Simulation summary

Q: What does DFT (r2SCAN) give for Na3Ce2NpS6 (C2/m)?
A: The saturation magnetization is 0.24 T.

Task: estimate the DFT (r2SCAN) result for V2GaN (R3m).
Answer: maximum ρλ over the transport axes 25.4 ×10⁻¹⁶ Ω m²

Task: estimate the HSE06+SOC result for holes in LaTe2 (Pma2).
Answer: Seebeck coefficient α for a doping density of 1e+18/cm³ at 600 K 107 μV/K, Seebeck coefficient α for a doping density of 1e+19/cm³ at 600 K 112 μV/K, Seebeck coefficient α for a doping density of 1e+20/cm³ at 600 K 125 μV/K and Seebeck coefficient α for a doping density of 1e+21/cm³ at 600 K 25 μV/K

Q: What does DFT (PBEsol) give for SnMg3O4 (P-4m2)?
A: The minimum optical phonon frequency ω_min at the Γ point (imaginary modes negative) is -112.8 cm⁻¹.

Task: estimate the r2SCAN+SOC result for holes in SiAsS3 (C2/m).
Answer: Seebeck coefficient α for a doping density of 1e+18/cm³ at 300 K 617 μV/K, Seebeck coefficient α for a doping density of 1e+19/cm³ at 300 K 420 μV/K, Seebeck coefficient α for a doping density of 1e+20/cm³ at 300 K 228 μV/K and Seebeck coefficient α for a doping density of 1e+21/cm³ at 300 K 69 μV/K

Q: What does DFT (r2SCAN) give for Hf2In5 (P4/mbm)?
A: The Fermi-level DOS including spin-orbit effects is 0.47 per eV per atom.

Q: What does DFT (r2SCAN) give for BaNiSnGe2 (I4mm)?
A: The stiffness matrix element C11 is 116 GPa, the stiffness matrix element C12 is 52.8 GPa, the stiffness matrix element C13 is 45.7 GPa, the stiffness matrix element C33 is 115 GPa, the stiffness matrix element C44 is 46.0 GPa and the stiffness matrix element C66 is 43.0 GPa.

Task: estimate the DFT (r2SCAN) result for Ca5Al2P6 (Pbam).
Answer: highest polar LO phonon frequency 431 cm⁻¹